Task: estimate the r²SCAN result for Si2CGe in Fmm2, #42 (-2.4% [001] uniaxial strain).
Answer: lowest ω_opt(Γ) (< 0 if imaginary) 159.5 cm-1

Task: estimate the r²SCAN result for CrMo3Ru2 in R-3m, #166 (under biaxial strain of -1.2% in the (11-20) plane).
Answer: lowest ω_opt(Γ) (< 0 if imaginary) 81.11 cm-1

Q: What does r²SCAN give for Hf2ZrGa3Al6 in Fmmm (at 6 GPa)?
A: The lowest ω_opt(Γ) (< 0 if imaginary) is 76.81 cm-1.

Task: estimate the rVV10 result for Nb3Te2 in I4/mmm (+2% biaxial strain in the (001) plane).
Answer: lowest ω_opt(Γ) (< 0 if imaginary) 45.27 cm-1

Q: What does PET-OMAD-S (machine-learned potential) give for Na2SrPbBr6 in R3?
A: The lowest ω_opt(Γ) (< 0 if imaginary) is 38.97 cm-1.

Task: estimate the MACE-MPA-0+D3(BJ) (machine-learned potential) result for Zn2Hg2STe3 in P3m1, #156.
Answer: lowest ω_opt(Γ) (< 0 if imaginary) 17.01 cm-1

Q: What does HSE06+D3(BJ) give for Sn3SeS5 in R3, #146?
A: The lowest ω_opt(Γ) (< 0 if imaginary) is 72.78 cm-1.

Q: What does r²SCAN give for Ca3SSe2 in P-3m1, #164 (at 2 GPa)?
A: The lowest ω_opt(Γ) (< 0 if imaginary) is 105.1 cm-1, the Tr(κL)/3 at 300 K is 11.02 W/m-K, the κph(300 K) perpendicular to the c axis is 11.46 W/m-K, the c-axis lattice thermal conductivity at 300 K is 10.14 W/m-K and the isotropic average of the lattice thermal conductivity tensor at 300 K in the absence of isotopic disorder is 11.74 W/m-K.

Task: estimate the MACE-MPA-0 (machine-learned potential) result for LaPt2Cu2 in P4/mmm, #123.
Answer: lowest ω_opt(Γ) (< 0 if imaginary) 27.00 cm-1

Q: What does PBEsol give for PbCd3Te4 in Cm, #8?
A: The lowest ω_opt(Γ) (< 0 if imaginary) is 21.52 cm-1.

Task: estimate the CAM-B3LYP result for Zn2TiO4 in P-3m1, #164.
Answer: lowest ω_opt(Γ) (< 0 if imaginary) -79.34 cm-1

Q: What does PBEsol give for GeSi2 in I-4m2, #119 (under biaxial strain of -3% in the (001) plane)?
A: The lowest ω_opt(Γ) (< 0 if imaginary) is 84.84 cm-1, the Tr(κL)/3 at 300 K is 63.08 W/m-K, the κph(300 K) perpendicular to the c axis is 64.71 W/m-K and the isotropic average of the lattice thermal conductivity tensor at 300 K in the absence of isotopic disorder is 70.54 W/m-K.

Q: What does PBEsol give for GeC in Imm2, #44?
A: The lowest ω_opt(Γ) (< 0 if imaginary) is 163.0 cm-1.

Q: What does r²SCAN give for YMgAl4 in F-43m, #216?
A: The lowest ω_opt(Γ) (< 0 if imaginary) is 159.8 cm-1.

Task: estimate the r²SCAN result for TiSi3C4 in Amm2, #38 (under biaxial strain of +2% in the (001) plane).
Answer: lowest ω_opt(Γ) (< 0 if imaginary) 207.3 cm-1, Tr(κL)/3 at 300 K 121.5 W/m-K and isotropic average of the lattice thermal conductivity tensor at 300 K in the absence of isotopic disorder 133.6 W/m-K

Task: estimate the r²SCAN result for SiC in Pnnm, #58 (at 3 GPa).
Answer: lowest ω_opt(Γ) (< 0 if imaginary) 202.7 cm-1, Tr(κL)/3 at 300 K 325.0 W/m-K and isotropic average of the lattice thermal conductivity tensor at 300 K in the absence of isotopic disorder 361.4 W/m-K
As measured, SiC (phase not stated) at ambient pressure has a thermal conductivity of 4.9 W/(cm K) (substrate).

Q: What does r²SCAN give for ScRhPt2 in P4/mmm, #123?
A: The lowest ω_opt(Γ) (< 0 if imaginary) is 117.7 cm-1.

Task: estimate the LDA result for InGa2AlSb2As2 in Cm, #8.
Answer: lowest ω_opt(Γ) (< 0 if imaginary) 45.56 cm-1

Task: estimate the PET-MAD-S 1.6 (machine-learned potential) result for TaNbMo2C3 in R3m.
Answer: lowest ω_opt(Γ) (< 0 if imaginary) 78.77 cm-1

Q: What does PBEsol give for Hf2S in P6_3/mmc, #194 (under biaxial strain of +0.75% in the (0001) plane)?
A: The lowest ω_opt(Γ) (< 0 if imaginary) is 75.85 cm-1.

Task: estimate the PET-OMat-S (machine-learned potential) result for Sc2HfN2 in Immm.
Answer: lowest ω_opt(Γ) (< 0 if imaginary) 170.7 cm-1

Q: What does r²SCAN give for GaIn3As3Sb in P3m1, #156?
A: The lowest ω_opt(Γ) (< 0 if imaginary) is 30.62 cm-1.

Q: What does HSE06 give for Zr6NiGa2 in P-62m, #189?
A: The lowest ω_opt(Γ) (< 0 if imaginary) is 109.2 cm-1.

Q: What does PBEsol give for PbF2 in P4_2/mnm, #136?
A: The lowest ω_opt(Γ) (< 0 if imaginary) is 33.01 cm-1.

Task: estimate the PBEsol result for CdSe in R3m (-2% uniaxial strain along [1-100]).
Answer: lowest ω_opt(Γ) (< 0 if imaginary) 23.40 cm-1

Q: What does HSE06 give for TiCoPtAl in I-4m2, #119?
A: The lowest ω_opt(Γ) (< 0 if imaginary) is 135.0 cm-1.

Q: What does PET-MAD-S 1.6 (machine-learned potential) give for Ir4PdAuZn6 in I4/mmm, #139 (uniaxial [001] strain of +2%, laterally clamped)?
A: The lowest ω_opt(Γ) (< 0 if imaginary) is 50.97 cm-1.

Task: estimate the PBEsol+SOC result for fluorite-type AuIn2 (+0.8% [111] uniaxial strain).
Answer: lowest ω_opt(Γ) (< 0 if imaginary) 117.8 cm-1

Q: What does PET-OMat-S (machine-learned potential) give for Ca2Rh3Pd in R-3m (on the lattice of Ca2Rh3Ni)?
A: The lowest ω_opt(Γ) (< 0 if imaginary) is 92.91 cm-1.

Task: estimate the r²SCAN result for ordered Cd0.25Zn0.75O in R3m, #160 (under biaxial strain of -2.4% in the (11-20) plane).
Answer: lowest ω_opt(Γ) (< 0 if imaginary) 33.73 cm-1

Q: What does optB88-vdW give for Ba2SbZnN in P4/mmm, #123?
A: The lowest ω_opt(Γ) (< 0 if imaginary) is 40.16 cm-1.

Task: estimate the PET-MAD-S 1.6 (machine-learned potential) result for CaAu2Si in R-3m, #166.
Answer: lowest ω_opt(Γ) (< 0 if imaginary) 91.17 cm-1